DFT results

According to QSGW with the vertex, GeS2 (space group P-3m1) has an Eg (QSGW with vertex corrections) of 1.93 eV and a minimum direct band gap from QSGW with vertex corrections of 2.42 eV. As measured, GeS2 (amorphous) has an optical gap of 3.15 eV.
At the QSGW with the vertex level, 6H-SiC shows an Eg (QSGW with vertex corrections) of 3.47 eV and a minimum direct band gap from QSGW with vertex corrections of 4.66 eV. Experimentally, SiC (P63mc) has a band gap of 2.86 eV (6H, 298 K, indirect). Experimentally, SiC (cubic, F-43m) has a smallest direct gap of 6.0 eV (300 K).